{"compound": "Zn2AlO2N", "space_group": "Cmc2_1", "system": "F incorporated on the O sublattice (F_O), in equilibrium with the phases into which the crystal would decompose", "method": "r²SCAN with HSE06 band edges", "E_form at the VBM (q = +1) [eV]": -1.77, "E_form at the VBM (q = 0) [eV]": 1.50}